Calculations on nickel tantalate (P42/mnm) with HSEsol (remark: in its own antiferromagnetic order) yield a magnetic moment per formula unit of 0.00 μB. Calculations on LiBC2 (C2) with r2SCAN yield a total magnetic moment of 0.00 μB/formula unit. With r2SCAN, we obtain for Li2SnN2 (P-3m1) a net moment per formula unit of 0.00 μB. With r2SCAN+rVV10, we obtain for La4Sb3S (R-3m) a total spin moment of 0.00 μB per formula unit. With r2SCAN, we obtain for HT-TbTiGe (remark: 4f moments left out) a total spin moment of 1.9 μB/formula unit. With r2SCAN, we obtain for La5In2Sn (I4/mcm) a magnetic moment per formula unit of 0.29 μB. Calculations on Sr2VCrO5 (Ima2) with PBE+U (remark: another spin order may be lower) yield a total spin moment of 5.00 μB per formula unit. With r2SCAN+U+rVV10, we obtain for Mn2Si4O11 (P-1) a total spin moment per formula unit of 0.00 μB. Calculations on Pd3VS4 (P-43m) with r2SCAN yield a magnetic moment of 0.00 μB/formula unit. With r2SCAN, we obtain for cesium tetrachlorocuprate (Pnma) a magnetic moment per formula unit of 1.00 μB. Calculations on B1 scandium nitride with r2SCAN yield a magnetic moment of 0.00 μB/formula unit. With r2SCAN+U, we obtain for Co2Mn4O11 (C2/c) a total spin moment of 0.00 μB per formula unit. Calculations on YNb3N6 (C2) with r2SCAN yield a total magnetic moment per formula unit of 0.00 μB. With r2SCAN+rVV10, we obtain for Nb5Ge3 (P63/mcm) a magnetic moment of 0.00 μB per formula unit. With HSEsol, we obtain for Cu2Ga2Te3Se (C2) a total magnetic moment per formula unit of 0.00 μB. With r2SCAN, we obtain for CaHgNi4 (F-43m) (remark: another spin order may be lower) a magnetic moment of 1.46 μB per formula unit. Calculations on Rb4FeSbCl12 (P4/mmm) with r2SCAN+U+rVV10 yield a total moment μ_tot of 0.00 μB per formula unit. With HSEsol, we obtain for CsRbWMo2Tc3Sb3Se3 (P21/m) a total spin moment of 0.00 μB per formula unit. Calculations on LiNbO3-type zinc metastannate with HSE06 yield a net magnetic moment of 0.00 μB per formula unit. With EV93, we obtain for FePt3Ni12 (P4/mmm) a total magnetic moment of 12.18 μB per formula unit. Calculations on Gd5Mn2C6 (R-3m) with PBE+U (remark: another spin order may be lower) yield a total spin moment of 35.58 μB per formula unit. Calculations on lead pyrotantalate (Cmc21) with HSE06 yield a net magnetisation per formula unit of 0.00 μB. Calculations on CsRbNaPO4 (P213) with r2SCAN yield a magnetic moment of 0.00 μB/formula unit. With r2SCAN+U, we obtain for CuAuCrO5 (P-1) (remark: the magnetic order is undecided) a total magnetic moment of 0.00 μB per formula unit. Calculations on Mn8Co4Si3Ge (P-43m) with PBEsol (remark: another spin order may be lower) yield a total spin moment per formula unit of 12.0 μB. With r2SCAN, we obtain for SrMo5O8 (P21/c) a magnetic moment of 0.00 μB per formula unit. Calculations on LaMnCuGe2 (I-4m2) with LDA yield a magnetic moment of 3.61 μB/formula unit. With BEEF-vdW, we obtain for ReCoP (Pnma) a total spin moment per formula unit of 0.00 μB. Calculations on InAlO3 (C2/m) with r2SCAN yield a total spin moment of 0.00 μB/formula unit. With r2SCAN, we obtain for Fe5Co2Ni (Cmm2) (remark: another spin order may be lower) a net magnetisation per formula unit of 17.66 μB. Calculations on ScMg3 (P63/mmc) with r2SCAN yield a total spin moment per formula unit of 0.00 μB. Calculations on Cu2NiSi (P21/m) with r2SCAN yield a total magnetic moment of 0.00 μB per formula unit.